Formula & Space group & Method & Result \\
\hline
TaNbBi2O10 & Pm & r2SCAN & unit cell volume 210.0 Å³; number of formula units Z 1 \\
β-BaZrP$_{2}$O$_{8}$ & - & LDA & unit cell volume 173.8 Å³; number of formula units Z 1 \\
LaCuSbO & P4/nmm, #129 & r2SCAN+rVV10 & unit cell volume (8 atoms) 161.7 Å³ \\
LaNi$_{2}$SbC & Cmcm, #63 & vdW-DF2 & unit cell volume (20 atoms) 381.2 Å³ \\
Ba$_{2}$HfReO$_{6}$ (barium hafnium rhenium oxide) & P4/mmm, #123 & PET-OMat-S (machine-learned potential) & unit cell volume (10 atoms) 141.5 Å³; volume per atom 14.15 Å³ \\
MoSn$_{3}$S$_{7}$Se & P3m1, #156 & rVV10 & unit cell volume (12 atoms) 272.4 Å³; volume per atom 22.70 Å³ \\
L12 Cu3Pd & Pm-3m & PBEsol & unit cell volume (Z = 1) 48.87 Å³ \\
SnGeBi$_{2}$Te$_{5}$ & P1, #1 & PET-OMAD-S (machine-learned potential) & unit cell volume (18 atoms) 580.2 Å³ \\
MoClI$_{3}$ & P6$_{3}$mc, #186 & HSE06+D3 & unit cell volume (10 atoms) 452.3 Å³ \\
CrTa$_{4}$VB$_{6}$ (chromium tantalum vanadium boride) & P2/m, #10 & optB88-vdW & unit cell volume 135.7 Å³; number of formula units Z 1 \\
Ta$_{5}$Nb$_{3}$C$_{8}$ (tantalum niobium carbide) & R$\bar{3}$m, #166 & r2SCAN & unit cell volume (hexagonal axes, 48 atoms) 535.9 Å³; volume per atom 11.16 Å³ \\
monoclinic Cu$_{2}$SnS$_{3}$ & - & PET-OMAD-S (machine-learned potential) & unit cell volume 468.4 Å³; number of atoms in the cell 24 \\
NaAs (sodium arsenide) & P4/mmm, #123 & PBE & unit cell volume (2 atoms) 41.14 Å³ \\
orthorhombic PtGe & - & HSE06+D3 & unit cell volume (Z = 4) 124.7 Å³; volume per atom 15.59 Å³ \\
Zn$_{2}$Hg$_{3}$SSe$_{4}$ & R3m, #160 & MACE-MPA-0 (machine-learned potential) & unit cell volume (hexagonal axes) 814.2 Å³; number of formula units Z 3 \\
Mo3P & I-42m & PBEsol & unit cell volume (Z = 8) 454.2 Å³ \\
arsenopyrite-type RuSbTe & - & r2SCAN & unit cell volume (12 atoms) 267.7 Å³ \\
Sm$_{2}$PdGeRu$_{2}$O$_{12}$ & P312, #149 & r2SCAN+rVV10 & unit cell volume 223.7 Å³; number of formula units Z 1 \\
NiAs-type ScTe & P63/mmc & PBE & unit cell volume 103.0 Å³; number of atoms in the cell 4 \\
C$_{16}$H$_{12}$N$_{8}$Se$_{2}$ & P$\bar{1}$, #2 & r2SCAN+D3(BJ) & unit cell volume (Z = 1) 399.2 Å³; volume per atom 10.50 Å³ \\
Rb$_{2}$TlLuF$_{6}$ (rubidium thallium lutetium fluoride) & P2$_{1}$, #4 & HSE06 & unit cell volume 411.8 Å³; number of formula units Z 2 \\
Ge$_{2}$AlTaO$_{6}$ & R3, #146 & rev-vdW-DF2 & unit cell volume (hexagonal axes, 30 atoms) 426.8 Å³ \\
Ba2HfTiO6 & Fm-3m & HSE06 & unit cell volume 540.4 Å³; number of atoms in the cell 40; volume per atom 13.51 Å³ \\
CaIn$_{4}$I$_{4}$Br$_{2}$ & P4/mnc, #128 & r2SCAN+rVV10 & unit cell volume (22 atoms) 764.3 Å³ \\
CoMnSb$_{2}$O$_{6}$ & C2/c, #15 & r2SCAN+U & unit cell volume 482.4 Å³; number of atoms in the cell 40 \\
Nb$_{4}$VGa$_{3}$ intermetallic & I4/mcm, #140 & r2SCAN & unit cell volume 518.0 Å³; number of atoms in the cell 32 \\
SrRuP (strontium ruthenium phosphide) & P4/nmm, #129 & SevenNet-0 (machine-learned potential) & unit cell volume (Z = 2) 151.7 Å³; volume per atom 25.29 Å³ \\
stannite Cu$_{2}$CdGeSe$_{4}$ & - & MACE-MPA-0 (machine-learned potential) & unit cell volume 383.3 Å³; number of formula units Z 2; volume per atom 23.96 Å³ \\
Ag$_{2}$BiF$_{6}$ (silver bismuth fluoride) & C2/m, #12 & r2SCAN & unit cell volume (Z = 2) 298.6 Å³; volume per atom 16.59 Å³ \\
Y$_{3}$RhAg$_{2}$ intermetallic & Cmmm, #65 & r2SCAN & unit cell volume (Z = 4) 539.5 Å³; volume per atom 22.48 Å³ \\
ZnGaAl$_{2}$SiN$_{5}$ & P2$_{1}$, #4 & HSE06 & unit cell volume (40 atoms) 421.2 Å³; volume per atom 10.53 Å³ \\
RbCa(CO3)F & P-62m & r2SCAN & unit cell volume (21 atoms) 322.3 Å³ \\